DFT results

Crystal; Space group; System; Theory; Remark; Result
C2H10N2O6P2Zn2; P21/c, monoclinic; hole trapped by its own lattice distortion; r²SCAN+rVV10; -; "trapping energy 0.74 eV; level above valence band 2.96 eV; distortion energy 2.22 eV"
Sc4Ag3; I4/mmm, tetragonal; -; r2SCAN; -; calculated band gap 0.0 eV
ordered AgGa0.5In0.5O2; P-3m1, trigonal; -; r2SCAN; doubtful; hole mass (harmonic mean over directions) 1.261 m_e
Sc3PdAu2In3; P-62m, hexagonal; -; r2SCAN; -; "rms displacement at 298 K (Sc, c) 0.082 Å; rms displacement at 298 K (Sc, perpendicular to c) 0.096 Å; rms displacement at 298 K (Pd, c) 0.098 Å; rms displacement at 298 K (Pd, perpendicular to c) 0.089 Å; rms displacement at 298 K (Au, c) 0.126 Å; rms displacement at 298 K (Au, perpendicular to c) 0.078 Å"
Rb2AgBr3; Pnma, orthorhombic; -; r²SCAN+rVV10; -; "rms displacement along one axis at 0 K (Rb) 0.056 Å; rms displacement along one axis at 0 K (Ag) 0.056 Å; rms displacement along one axis at 0 K (Br) 0.056 Å"
Ca5Ag; Pnma; -; r2SCAN; -; "plasma frequency 2.54 eV; rms Fermi velocity 3.01 ×10⁵ m/s; resistivity times mean free path 24.8 ×10⁻¹⁶ Ω m²; lowest plasma frequency 2.47 eV; highest plasma frequency 2.64 eV; resistivity times mean free path along best axis 23.7 ×10⁻¹⁶ Ω m²"
Pt7Ag; Fm-3m, cubic; -; HSE06; -; calculated band gap 0.0 eV
SrLaBi2S6(010) slab; P21/c, monoclinic; S termination above S (out of BiS), Bi (out of BiS) and S, from the bulk band edges; r²SCAN+rVV10; -; surface electron affinity 4.0 eV
orthorhombic TcP3(100) on an orthorhombic AlGaN2(010) [wurtzite (10-10)] substrate; -; -; r²SCAN+rVV10; -; "work of separation 2.04 J/m²; shortest distance across 1.75 Å; interface dipole 1.08 eV"
K3TaSeTe3; R3m; +2.4% uniaxial strain along [1-100], other dimensions held; r2SCAN; -; "energy relative to the unstrained cell 1.261 meV/atom; uniaxial stress, positive in tension 0.430 GPa"
Cs4V2O3(SO4)4; P-1, triclinic; -; r2SCAN; -; "mean Bader charge (Cs) 0.94 e; mean Bader charge (V) 2.28 e; mean Bader charge (S) 4.02 e; mean Bader charge (O) -1.28 e"
m-zirconium oxide; -; Nb–vacancy defect pair (Nb_Zr–Vac_Zr); HSE06; the host may rearrange around Nb_Zr–v_Zr(0); "transition level above valence band (0/-3) 1.81 eV; transition level below conduction band (0/-3) 3.39 eV"
Rb2BaUSe4; P2/m; -; r²SCAN+rVV10; -; formation energy -1.8 eV per atom
Ni7AlAs2Te2; I4/mmm; -; r2SCAN; -; "absorption of a small sphere in water (400 to 700 nm) 20 μm²/μm³; absorption of a small sphere in water (700 to 1350 nm) 3.0 μm²/μm³"
ordered CsYbSb0.5P0.5; P4mm, tetragonal; -; r²SCAN+rVV10; -; "reflectance (450 nm) 29 %; reflectance (550 nm) 23 %; reflectance (633 nm) 20 %; reflectance (650 nm) 20 %"
Pb3CrO6; Cmc21; -; r²SCAN+rVV10; -; "mean Bader basin volume (Pb) 22.6 Å³; mean Bader basin volume (Cr) 7.3 Å³; mean Bader basin volume (O) 15.6 Å³"
BaCrO4; I41/amd; (100) surface, 11.7 Å film; PBEsol; -; surface ionization energy 6.9 eV
Hf4Rh5In; P4/mmm, tetragonal; -; r2SCAN; -; "absorption of a small sphere in water (400 to 700 nm) 16 μm²/μm³; absorption of a small sphere in water (700 to 1350 nm) 7.1 μm²/μm³"
NbRuPt2; P4/mmm, tetragonal; -; TASK; -; density of states within about 0.4 eV of the Fermi level 0.533 states/eV per atom
Ti5Pd5Cu2; C2/m, monoclinic; -; r2SCAN; -; volume 15 Å³ per atom
Pb2As3O6Br; P21/m; -; r2SCAN; -; "electron density of states mass 1.5 m_e; effective density of conduction states at 300 K 4.4e+19 per cm³; distance to the next conduction band 0.04 eV; hole mass 3.4 m_e; hole density of states mass 5.2 m_e; effective density of valence states at 300 K 2.9e+20 per cm³"
Ni2Ga2O5; Cmcm, orthorhombic; -; r²SCAN+U; -; calculated least direct gap 1.75 eV
wurtzite MgSe; P63mc; +2% biaxial strain in the (0001) plane; PBEsol; -; static dielectric constant 8
TiTaAu4; P4/mmm, tetragonal; -; r2SCAN; -; states at Fermi level with spin-orbit coupling 0.60 per eV per atom